intermetallic SrMnPt (Pmc2_1, no. 26) by DFT-PBE → net moment 0.00 μB/formula unit
MgP2TiSe6 (C2) by rev-vdW-DF2 (remark: not the ground state) → magnetic moment 0.97 μB/formula unit
plutonium tin telluride PuSn4Te5 (I4/mmm, no. 139) by r2SCAN+rVV10 → magnetic moment per formula unit 5.77 μB
yttrium vanadium oxide Y2V2O7 (Fd-3m, no. 227) by DFT-r2SCAN → magnetic moment per formula unit 2.00 μB
barium gadolinium protactinium oxide Ba2GdPaO6 (Fm-3m, no. 225) by DFT-r2SCAN → net magnetic moment 7.0 μB per formula unit
tantalum vanadium silicide TaVSi (P-62m, no. 189) by DFT-PBEsol → total magnetic moment 0.37 μB per formula unit
thallium bismuth selenide TlBiSe2 (P6_3/mmc, no. 194) by r2SCAN+rVV10 → net magnetic moment per f.u. 0.00 μB
Pr2PdGeRu2O12 (P312) by r2SCAN+rVV10 (remark: 4f moments left out) → magnetic moment per formula unit 0.00 μB
iron manganese germanide FeMn4Ge3 (P4/mmm, no. 123) by rev-vdW-DF2 (remark: another spin order may be lower) → total magnetic moment 7.11 μB/formula unit
intermetallic PtFe2 (Fm-3m, no. 225) by r2SCAN+SOC (remark: another spin order may be lower) → net magnetic moment 7.05 μB/formula unit
intermetallic PdNi7 (C2/m, no. 12) by DFT (LDA) (remark: another spin order may be lower) → magnetic moment 4.60 μB per formula unit
lithium technetium oxide LiTcO4 (C2/c, no. 15) by DFT-r2SCAN → total spin moment 0.00 μB/formula unit